First-principles data

According to r²SCAN+rVV10 with HSE06 band edges, the hexagonal GaN (10-10)/rhombohedral ScAlCO (01-12) interface has a valence band discontinuity ΔEv (positive if higher in GaN) of -2.32 eV and a conduction band discontinuity ΔEc (positive if higher in GaN) of -0.291 eV.

At the r²SCAN level, CoPdScSn in #216 shows an unsigned on-site spin magnetic moment (Co, w/ SOC) of 1.71 Bohr magnetons.

At the r²SCAN with HSE06 band edges level, Ce incorporated on the Zn sublattice (Ce_Zn) in As3Ge2PZn2 in #5 (in the growth that favours it most) shows a ΔEf(q = +2) with the Fermi energy at the VBM of 2.41 eV and a ΔEf(q = +1) with the Fermi energy at the VBM of 2.30 eV.

According to r²SCAN, BaNbO2N in P4mm has a shear modulus G of 66.1 GPa, a Young modulus of 164 GPa, a Poisson ratio of 0.24, a volumetric mass density of 6.26 g/cm³, a bulk modulus (K) of 75.5 GPa and a universal elastic anisotropy index of 3.1.